Calculated properties

When CuRh<sub>2</sub>V [No. 123] is calculated with DFT (r2SCAN), the vanadium 3d occupation number per atom is 3.8, the mean energy of the filled vanadium 3d states measured from the Fermi level is -2.66 eV, the rhodium 4d occupation number per atom is 8.3, the mean energy of the filled rhodium 4d states measured from the Fermi level is -3.03 eV, the copper 3d occupation number per atom is 9.7 and the mean energy of the filled copper 3d states measured from the Fermi level is -3.02 eV.

When Mn<sub>4</sub>Ni<sub>2</sub>Zn<sub>3</sub>O<sub>12</sub> [No. 15] is calculated with r2SCAN+U, the zinc 3d occupation number per atom is 9.9, the VBM-referenced center of mass of the occupied Zn 3d partial DOS is -5.68 eV, the nickel 3d occupation number per atom is 8.2, the VBM-referenced center of mass of the occupied Ni 3d partial DOS is -3.18 eV, the manganese 3d occupation number per atom is 4.8 and the VBM-referenced center of mass of the occupied Mn 3d partial DOS is -4.58 eV.

We ran DFT (r2SCAN) on HfLa<sub>3</sub> [No. 139] and found that its hafnium 5d occupation number per atom is 2.5, its mean energy of the filled hafnium 5d states measured from the Fermi level is -0.88 eV, its lanthanum 5d occupation number per atom is 2.5, its mean energy of the filled lanthanum 5d states measured from the Fermi level is -1.08 eV, its lanthanum 4f occupation number per atom is 0.1 and its mean energy of the filled lanthanum 4f states measured from the Fermi level is -0.63 eV.

When Cu<sub>2</sub>BiGdO<sub>2</sub>S<sub>2</sub> [No. 99] is calculated with DFT (r2SCAN), the gadolinium 5d occupation number per atom is 1.3, the VBM-referenced center of mass of the occupied Gd 5d partial DOS is -4.33 eV, the gadolinium 4f occupation number per atom is 7.1, the VBM-referenced center of mass of the occupied Gd 4f partial DOS is -4.73 eV, the bismuth 6s occupation number per atom is 1.8 and the VBM-referenced center of mass of the occupied Bi 6s partial DOS is -9.78 eV.

When rhombohedral PdLaO3 [R-3c, #167] is calculated with DFT (r2SCAN), the oxygen 2p occupation number per atom is 4.8 and the mean energy of the filled oxygen 2p states measured from the Fermi level is -3.95 eV.

When Zn<sub>2</sub>Pd<sub>4</sub>ZrHf [No. 123] is calculated with DFT (r2SCAN), the hafnium 5d occupation number per atom is 3.0, the mean energy of the filled hafnium 5d states measured from the Fermi level is -3.00 eV, the zirconium 4d occupation number per atom is 3.0, the mean energy of the filled zirconium 4d states measured from the Fermi level is -2.83 eV, the palladium 4d occupation number per atom is 9.3 and the mean energy of the filled palladium 4d states measured from the Fermi level is -3.71 eV.

When tetragonal Pd2TiMgSb2 [I-42d, #122] is calculated with DFT (r2SCAN), the titanium 3d occupation number per atom is 2.8, the VBM-referenced center of mass of the occupied Ti 3d partial DOS is -2.07 eV, the palladium 4d occupation number per atom is 9.3, the VBM-referenced center of mass of the occupied Pd 4d partial DOS is -4.19 eV, the antimony 5s occupation number per atom is 1.6 and the VBM-referenced center of mass of the occupied Sb 5s partial DOS is -10.09 eV.

When RuSc<sub>2</sub>Ca [No. 123] is calculated with DFT (r2SCAN), the scandium 3d occupation number per atom is 1.8, the mean energy of the filled scandium 3d states measured from the Fermi level is -1.71 eV, the ruthenium 4d occupation number per atom is 7.5 and the mean energy of the filled ruthenium 4d states measured from the Fermi level is -2.28 eV.

When TaV5C6 [C2/m] is calculated with DFT (r2SCAN), the tantalum 5d occupation number per atom is 3.8, the vanadium 3d occupation number per atom is 3.7, the mean energy of the filled vanadium 3d states measured from the Fermi level is -3.67 eV, the carbon 2p occupation number per atom is 3.3 and the mean energy of the filled carbon 2p states measured from the Fermi level is -4.55 eV.

When RuNiFeGe [No. 216] is calculated with DFT (r2SCAN), the germanium 4s occupation number per atom is 1.4, the mean energy of the filled germanium 4s states measured from the Fermi level is -10.47 eV, the germanium 4p occupation number per atom is 3.1 and the mean energy of the filled germanium 4p states measured from the Fermi level is -5.07 eV.

When Ga<sub>5</sub>In<sub>2</sub>Zn<sub>4</sub> [No. 2] is calculated with DFT (r2SCAN), the gallium 4s occupation number per atom is 1.3, the mean energy of the filled gallium 4s states measured from the Fermi level is -6.09 eV, the gallium 4p occupation number per atom is 2.3 and the mean energy of the filled gallium 4p states measured from the Fermi level is -3.82 eV.

When chromatite (CrCaO<sub>4</sub>) is calculated with DFT (r2SCAN), the chromium 3d occupation number per atom is 3.9, the VBM-referenced center of mass of the occupied Cr 3d partial DOS is -3.64 eV, the oxygen 2p occupation number per atom is 4.8 and the VBM-referenced center of mass of the occupied O 2p partial DOS is -2.01 eV.

We ran DFT (r2SCAN) on Ir3InB2 [Pmma] and found that its boron 2p occupation number per atom is 2.4 and its mean energy of the filled boron 2p states measured from the Fermi level is -5.58 eV.

We ran DFT (r2SCAN) on Zn<sub>12</sub>Rh<sub>5</sub>La<sub>2</sub> [No. 166] and found that its lanthanum 5d occupation number per atom is 2.8, its mean energy of the filled lanthanum 5d states measured from the Fermi level is -2.31 eV, its lanthanum 4f occupation number per atom is 0.2, its mean energy of the filled lanthanum 4f states measured from the Fermi level is -1.75 eV, its rhodium 4d occupation number per atom is 8.6 and its mean energy of the filled rhodium 4d states measured from the Fermi level is -2.46 eV.

We ran r2SCAN+rVV10 on NbRb<sub>2</sub>I<sub>5</sub>Br [No. 107] and found that its rubidium 4p occupation number per atom is 6.0, its VBM-referenced center of mass of the occupied Rb 4p partial DOS is -10.94 eV, its niobium 4d occupation number per atom is 3.8, its VBM-referenced center of mass of the occupied Nb 4d partial DOS is -2.91 eV, its iodine 5p occupation number per atom is 5.4 and its VBM-referenced center of mass of the occupied I 5p partial DOS is -2.22 eV.

We ran DFT (r2SCAN) on Sn<sub>2</sub>AgCuBa [No. 119] and found that its barium 5p occupation number per atom is 6.0, its mean energy of the filled barium 5p states measured from the Fermi level is -13.56 eV, its copper 3d occupation number per atom is 9.8, its mean energy of the filled copper 3d states measured from the Fermi level is -2.78 eV, its silver 4d occupation number per atom is 9.8 and its mean energy of the filled silver 4d states measured from the Fermi level is -5.17 eV.